| crystal | space group | theory | remark | static permittivity | expt. |
|---|---|---|---|---|---|
| RhSbS | P213 | DFT (r2SCAN) | - | 22.6 | - |
| BiScCr2O6 | R3 | r²SCAN+U and HSE06 | - | 23.1 | - |
| ScInTeS5 | P1 | DFT-PBEsol | - | 16.4 | - |
| columbite-type magnesium metaniobate | - | DFT (r2SCAN) | - | 21.7 | static permittivity = 21.4 (ceramic, microwave frequency) |
| Y3WO7 | C2221 | r²SCAN+U and HSE06 | - | 49.9 | - |
| CaAgCl3 | P-31m | DFT-PBEsol | - | 6.7 | - |
| Al8P7As | F-43m | DFT-PBEsol | doubtful | 10.6 | - |
| Zn4TeSe3 | P-43m | r²SCAN and r²SCAN+rVV10 | - | 9.7 | - |
| Hf2Pd2GaSb | I-42d | DFT (r2SCAN) | - | 21.9 | - |
| LaScO3 (lanthanum scandium oxide) | R-3 | DFT-PBEsol | - | 23.1 | LaScO3 (Pnma): static permittivity = 30 (298 K) |
| NaLiLaScTe4 | P2/m | DFT-PBEsol | doubtful | 19.7 | - |
| Mg2Cd2SeS3 | P1 | DFT-PBEsol | - | 9.7 | - |